First-principles data

SrCaPd2Sn4Si2 in C2
functional: HSE06 hybrid DFT
cell volume: 468.6 Å³
number of formula units Z: 2

Zn4RuLu in F-43m, no. 216
functional: HISS+SOC
volume of the unit cell: 361.6 Å³
number of atoms in the cell: 24

YCu2Sb2 in P4/nmm
functional: r2SCAN+rVV10
cell volume V (Z = 2): 207.0 Å³

AlH3 in Fd-3m
functional: DFT (PBEsol)
unit cell volume (Z = 16): 732.1 Å³
volume per atom: 11.44 Å³

GeSiN2S in C2, no. 5
functional: r2SCAN+rVV10
unit cell volume: 2050 Å³
number of atoms in the cell: 140

GaAgTeS in Pna2_1, no. 33
functional: r2SCAN meta-GGA
volume of the unit cell (16 atoms): 411.8 Å³
volume per atom: 25.74 Å³

Mo3WC4 in P-6m2, no. 187
functional: DFT (PBEsol)
volume of the conventional unit cell: 81.51 Å³
number of formula units Z: 1

Ba4B11O20F in Cmc2_1, no. 36
functional: LAK
unit cell volume (144 atoms): 1767 Å³

ZnAu5Ba in I-4m2, no. 119
functional: DFT (PBEsol)
unit-cell volume: 277.4 Å³
number of formula units Z: 2

Cs3K3PbI8 in R-3m
functional: r2SCAN+rVV10
cell volume V (hexagonal axes, Z = 3): 2307 Å³
volume per atom: 51.26 Å³

Zn3Bi in Pm-3m
functional: r2SCAN+rVV10
cell volume (4 atoms): 77.08 Å³

AlNi3Er3Si2 in Amm2, no. 38
functional: r2SCAN meta-GGA
cell volume V (Z = 2): 304.7 Å³
volume per atom: 16.93 Å³

CdZnC4N4S4 in I-4
functional: PET-OMAD-S (machine-learned potential)
unit cell volume: 569.0 Å³
number of atoms in the cell: 28

cubic germanium monosulfide in Fm-3m, no. 225
functional: r2SCAN meta-GGA
unit-cell volume (Z = 4): 156.5 Å³

Cl in Cmce
functional: rev-vdW-DF2
unit cell volume (8 atoms): 206.8 Å³

cubic Ca3NAs
functional: PBE+D3
unit cell volume (5 atoms): 105.0 Å³

ZnCd2Al2Se6 in P1
functional: DFT-LDA
unit cell volume: 277.3 Å³
number of formula units Z: 1

TiNbAlC in P-6m2
functional: PET-OMAD-S (machine-learned potential)
volume of the conventional unit cell: 111.4 Å³
number of atoms in the cell: 8

Ni7SiAs2P2 in I4/mmm
functional: r2SCAN meta-GGA
cell volume (Z = 2): 317.8 Å³

Mg4AsSe2Cl in I4/mmm, no. 139
functional: PBEsol+D3
unit cell volume: 325.1 Å³
number of formula units Z: 2

chalcopyrite silver gallium selenide
functional: r2SCAN meta-GGA
volume of the unit cell: 399.6 Å³
number of atoms in the cell: 16

Al7Rh3NbW in P312, no. 149
functional: PET-OMAD-S (machine-learned potential)
unit-cell volume (12 atoms): 177.5 Å³

3R-molybdenum diselenide
functional: PBE+D3(BJ)
volume of the unit cell (hexagonal axes, 9 atoms): 177.3 Å³

Y3AgCuAuTe6 in Cm
functional: HSE06 hybrid DFT
unit cell volume (Z = 4): 1464 Å³